Crystal	Symmetry	Theory	Result
PdSn3Sr	No. 107	r2SCAN meta-GGA	rms displacement along one axis at 298 K (Sr) 0.135 Å; rms displacement along one axis at 298 K (Pd) 0.111 Å; rms displacement along one axis at 298 K (Sn) 0.112 Å
AgCs2I3	No. 62	r2SCAN+rVV10	rms displacement along one axis at 298 K (Cs) 0.188 Å; rms displacement along one axis at 298 K (Ag) 0.205 Å; rms displacement along one axis at 298 K (I) 0.182 Å
zavaritskite (bismuth oxyfluoride)	No. 129	r2SCAN meta-GGA	rms displacement along one axis at 298 K (Bi) 0.085 Å; rms displacement along one axis at 298 K (O) 0.093 Å; rms displacement along one axis at 298 K (F) 0.132 Å
Ga2S2Se	No. 109	r2SCAN+rVV10	rms displacement along one axis at 298 K (Ga) 0.109 Å; rms displacement along one axis at 298 K (Se) 0.144 Å; rms displacement along one axis at 298 K (S) 0.106 Å
scandium digermanide (ScGe2)	No. 63	r2SCAN meta-GGA	rms displacement along one axis at 298 K (Sc) 0.076 Å; rms displacement along one axis at 298 K (Ge) 0.087 Å
Hf3N4Sc2	No. 164	r2SCAN meta-GGA	rms displacement along one axis at 298 K (Sc) 0.055 Å; rms displacement along one axis at 298 K (Hf) 0.052 Å; rms displacement along one axis at 298 K (N) 0.060 Å
BaCdFSb	No. 129	r2SCAN+rVV10	rms displacement along one axis at 298 K (Ba) 0.108 Å; rms displacement along one axis at 298 K (Cd) 0.122 Å; rms displacement along one axis at 298 K (Sb) 0.109 Å; rms displacement along one axis at 298 K (F) 0.119 Å
CoGdSi	No. 129	r2SCAN meta-GGA	rms displacement along one axis at 298 K (Gd) 0.075 Å; rms displacement along one axis at 298 K (Co) 0.067 Å; rms displacement along one axis at 298 K (Si) 0.074 Å
BaNiO8P2	No. 147	r2SCAN+U	rms displacement along one axis at 298 K (Ba) 0.090 Å; rms displacement along one axis at 298 K (Ni) 0.059 Å; rms displacement along one axis at 298 K (P) 0.064 Å; rms displacement along one axis at 298 K (O) 0.086 Å
SrGa2Se4	Cccm	r2SCAN+rVV10	rms displacement along one axis at 298 K (Sr) 0.118 Å; rms displacement along one axis at 298 K (Ga) 0.105 Å; rms displacement along one axis at 298 K (Se) 0.105 Å
FeU2S5	C2/c	r2SCAN meta-GGA	rms displacement along one axis at 298 K (Fe) 0.104 Å; rms displacement along one axis at 298 K (U) 0.081 Å; rms displacement along one axis at 298 K (S) 0.088 Å
B1 neodymium monotelluride	-	r2SCAN+rVV10	rms displacement along one axis at 298 K (Nd) 0.123 Å; rms displacement along one axis at 298 K (Te) 0.105 Å
AgZnPO4	P21/c	r2SCAN meta-GGA	rms displacement along one axis at 298 K (Ag) 0.137 Å; rms displacement along one axis at 298 K (Zn) 0.103 Å; rms displacement along one axis at 298 K (P) 0.095 Å; rms displacement along one axis at 298 K (O) 0.127 Å
Ni2HfGeO6	R3	r2SCAN+U	rms displacement along one axis at 298 K (Ni) 0.062 Å; rms displacement along one axis at 298 K (Hf) 0.055 Å; rms displacement along one axis at 298 K (Ge) 0.053 Å; rms displacement along one axis at 298 K (O) 0.067 Å
AlC2Ta3 MAX phase	-	r2SCAN meta-GGA	rms displacement along one axis at 298 K (Ta) 0.047 Å; rms displacement along one axis at 298 K (Al) 0.077 Å; rms displacement along one axis at 298 K (C) 0.056 Å
Al3CrMg2S8	No. 166	r2SCAN meta-GGA	rms displacement along one axis at 298 K (Mg) 0.091 Å; rms displacement along one axis at 298 K (Al) 0.087 Å; rms displacement along one axis at 298 K (Cr) 0.077 Å; rms displacement along one axis at 298 K (S) 0.082 Å
CuHfSi2	No. 129	r2SCAN meta-GGA	rms displacement along one axis at 298 K (Hf) 0.058 Å; rms displacement along one axis at 298 K (Cu) 0.074 Å; rms displacement along one axis at 298 K (Si) 0.071 Å
Cu2KO4Y	No. 123	r2SCAN meta-GGA	rms displacement along one axis at 298 K (K) 0.104 Å; rms displacement along one axis at 298 K (Y) 0.070 Å; rms displacement along one axis at 298 K (Cu) 0.070 Å; rms displacement along one axis at 298 K (O) 0.084 Å
Y3RhO6	R-3	r2SCAN meta-GGA	rms displacement along one axis at 298 K (Y) 0.067 Å; rms displacement along one axis at 298 K (Rh) 0.057 Å; rms displacement along one axis at 298 K (O) 0.078 Å
AgAlSe2	P3m1	r2SCAN meta-GGA	rms displacement along one axis at 298 K (Ag) 0.311 Å; rms displacement along one axis at 298 K (Al) 0.115 Å; rms displacement along one axis at 298 K (Se) 0.099 Å
calcium hexafluoroplatinate (CaPtF6)	No. 163	r2SCAN meta-GGA	rms displacement along one axis at 298 K (Ca) 0.118 Å; rms displacement along one axis at 298 K (Pt) 0.101 Å; rms displacement along one axis at 298 K (F) 0.146 Å
LuCuS2	Pnma	r2SCAN meta-GGA	rms displacement along one axis at 298 K (Lu) 0.087 Å; rms displacement along one axis at 298 K (Cu) 0.129 Å; rms displacement along one axis at 298 K (S) 0.089 Å
barium borophosphate (BaBPO5)	No. 152	r2SCAN meta-GGA	rms displacement along one axis at 298 K (Ba) 0.085 Å; rms displacement along one axis at 298 K (B) 0.077 Å; rms displacement along one axis at 298 K (P) 0.074 Å; rms displacement along one axis at 298 K (O) 0.099 Å
AsLiSr	No. 62	r2SCAN meta-GGA	rms displacement along one axis at 298 K (Li) 0.137 Å; rms displacement along one axis at 298 K (Sr) 0.104 Å; rms displacement along one axis at 298 K (As) 0.094 Å